First-principles data

Q: What does r2SCAN+rVV10 give for hexagonal Na3Ca3AlSb4 (space group P6_3mc, no. 186) (at T = 300 K)?
A: The median mean free path (MFP) of heat-conducting phonons is 33 nm, the median heat-carrier speed is 2.0 km/s and the median relaxation time of heat-carrying phonons is 13 ps.

Q: What does DFT (r2SCAN) give for tetragonal CoNiZn2 (space group I4/mmm, no. 139)?
A: The B0 is 153 GPa.